DFT results

TiSi$_{39}$C$_{40}$ (Cm, No. 8)
functional: OFR2
volume of the conventional unit cell: 1678 Å³
number of formula units Z: 2

BeCdHgSe$_{3}$ (P3m1, No. 156)
functional: GGA-PBEsol
volume of the conventional unit cell: 146.5 Å³
number of formula units Z: 1